Within DFT-r2SCAN, Mg₄Re₂₅ (I4̄3m, cubic) is found to have a cell volume (Z = 2) of 884.5 Å³.
Cr₃PtB₃ (Cmcm, orthorhombic) was studied in DFT-r2SCAN, where its unit cell volume (28 atoms) equals 286.4 Å³ and its volume per atom equals 10.23 Å³.
Hf2CoPtGe2 (P3m1) was studied in DFT-PBEsol, where its unit cell volume (6 atoms) equals 97.34 Å³ and its volume per atom equals 16.22 Å³.
NdPO4 (P21/c) was studied in DFT-r2SCAN, where its cell volume (Z = 4) equals 294.2 Å³ and its volume per atom equals 12.26 Å³.
Within PBE0, TlSbF6 (R-3) is found to have a volume of the conventional unit cell (hexagonal axes) of 432.7 Å³, a number of formula units Z of 3 and a volume per atom of 18.03 Å³.
HfW₂ (I4/mmm, tetragonal) was studied in DFT-r2SCAN, where its conventional cell volume (6 atoms) equals 105.0 Å³.
TiICl₂ (C2/m, monoclinic) was studied in r2SCAN+U+rVV10, where its unit cell volume equals 456.0 Å³ and its number of atoms in the cell equals 16.
Within DFT-r2SCAN, Ti₂MoZn (Fm3̄m, cubic) is found to have a unit cell volume (Z = 4) of 247.8 Å³.
La2PbHfO6 (R-3) was studied in SevenNet-l3i5 (machine-learned potential), where its conventional cell volume (hexagonal axes) equals 500.7 Å³ and its number of formula units Z equals 3.
Within DFT-r2SCAN, Sc3Co2Ge3 (Cmcm) is found to have a unit cell volume of 527.0 Å³, a number of atoms in the cell of 32 and a volume per atom of 16.47 Å³.
Within DFT-PBE, strontium zirconium trioxide (SrZrO₃) (Amm2, orthorhombic) is found to have a conventional cell volume (10 atoms) of 145.1 Å³ and a volume per atom of 14.51 Å³.
HfGeS (P4/nmm, tetragonal) was studied in DFT-r2SCAN, where its unit-cell volume equals 104.2 Å³ and its number of formula units Z equals 2.
Within r2SCAN+rVV10, TlIn₅Se₇ (P2₁/m, monoclinic) is found to have a unit cell volume of 676.0 Å³, a number of formula units Z of 2 and a volume per atom of 26.00 Å³.
Within r2SCAN+SOC, cubic Laves phase TaCr₂ is found to have a cell volume (24 atoms) of 327.3 Å³.
Within DFT-r2SCAN, LaBiS₃ (Pnma, orthorhombic) is found to have a volume of the unit cell (Z = 4) of 506.8 Å³.
Ni2S (Cmc21) was studied in DFT-r2SCAN, where its volume of the unit cell (Z = 4) equals 155.0 Å³.
Sc₈AgGa₂ (C2/m, monoclinic) was studied in DFT-r2SCAN, where its conventional cell volume equals 486.4 Å³ and its number of atoms in the cell equals 22.
Within rSCAN, CaScTaPt2 (I-4m2) is found to have a unit cell volume of 216.2 Å³, a number of atoms in the cell of 10 and a volume per atom of 21.62 Å³.
Within optB88-vdW, L21 Ru₂TiSi is found to have a unit cell volume (16 atoms) of 216.0 Å³.
Within DFT-PBEsol, Zr₄V₄SnGe₃ (I4mm, tetragonal) is found to have a unit cell volume of 410.4 Å³, a number of formula units Z of 2 and a volume per atom of 17.10 Å³.
Within DFT-PBEsol, Pb₂SnTiO₆ (R3m, rhombohedral) is found to have a unit cell volume (hexagonal axes) of 389.0 Å³, a number of formula units Z of 3 and a volume per atom of 12.97 Å³.
Within DFT-r2SCAN, K₂PbBr₆ (P4/mnc, tetragonal) is found to have a volume of the conventional unit cell of 614.4 Å³ and a number of formula units Z of 2.
Within DFT-PBEsol, IrAl₅ (I4/mcm, tetragonal) is found to have a volume of the conventional unit cell (24 atoms) of 395.5 Å³.
Within DFT-r2SCAN, Pd₃Au₃Ag (P6₃/m, hexagonal) is found to have a cell volume V (14 atoms) of 229.2 Å³.
Ba2CrNbO6 (Fm-3m) was studied in DFT-HSE06 (remark: not the ground state), where its cell volume (Z = 4) equals 517.7 Å³.
RbNa₂Ag₃Sb₂ (R3̄m, rhombohedral) was studied in r2SCAN+rVV10, where its unit cell volume (hexagonal axes, Z = 3) equals 654.0 Å³.
Within DFT-r2SCAN, NaYSSe (R3m, rhombohedral) is found to have a unit cell volume (hexagonal axes, Z = 3) of 288.2 Å³.
In₅P₄Sb (I4̄, tetragonal) was studied in DFT-r2SCAN, where its conventional cell volume equals 547.8 Å³, its number of formula units Z equals 2 and its volume per atom equals 27.39 Å³.
Re₃BeAlSi₄ (Imm2, orthorhombic) was studied in DFT-r2SCAN, where its unit-cell volume (18 atoms) equals 228.4 Å³.
CsCu₃SSe (P3m1, trigonal) was studied in HSE03, where its unit-cell volume (6 atoms) equals 180.9 Å³.
Ca₄Cu₃Ga (Pmm2, orthorhombic) was studied in DFT-PBEsol, where its volume of the conventional unit cell equals 188.2 Å³ and its number of formula units Z equals 1.
Y3Co (Cmcm) was studied in DFT-PBEsol, where its unit cell volume equals 397.2 Å³, its number of atoms in the cell equals 16 and its volume per atom equals 24.82 Å³.